DFT results

1. rhombohedral MgIn2Se2S2 in R-3m: r2SCAN+rVV10 calculated band gap 1.61 eV
2. orthorhombic Ga5Al3Sb4As4 in Amm2, uniaxial strain ∥ [100]: -3%: B1WC calculated band gap 0.75 eV
3. monoclinic KAg3Te2 in C2/m: HSE06 calculated band gap 0.89 eV
4. monoclinic Rb2U3OsO12 in C2/m: HSE06 calculated band gap 2.20 eV
5. orthorhombic In3AlP3Sb in Pmm2, constrained to the In3AlAs3Sb lattice: HSE06 calculated band gap 0.78 eV
6. TlNiCrCl6 in P312: HSE06 calculated band gap 3.38 eV
7. hexagonal antiperovskite Ba3BiN: HSE06 calculated band gap 1.40 eV
8. triclinic Mg2AsI6F in P-1: HSE06 calculated band gap 3.21 eV
9. trigonal diindium selenide (In2Se) in P-3m1: HSE06 calculated band gap 0.00 eV
10. trigonal SrIrTeO6 in P312: r²SCAN calculated band gap 0.43 eV
11. monoclinic Sr4P2BrCl in P2/m: HSE06 calculated band gap 2.17 eV
12. C4N5S3 in P-1, +2% uniaxial strain along [010], other dimensions held: HSE06+D3(BJ) calculated band gap 0.00 eV